Simulation summary

At the r²SCAN level, Rh2WO6 in I4/m shows a unit cell volume (72 atoms) of 964.1 Å³.
According to r²SCAN, Sr3Au in R-3 has a unit cell volume (hexagonal axes, 24 atoms) of 1114 Å³.
At the SevenNet-l3i5 (machine-learned potential) level, Fe3Zn in Fm-3m shows a unit cell volume of 189.9 Å³, a number of formula units Z of 4 and a volume per atom of 11.87 Å³.
At the r²SCAN level, LCO in Pna21 shows a unit cell volume of 171.0 Å³, a number of atoms in the cell of 16 and a volume per atom of 10.69 Å³.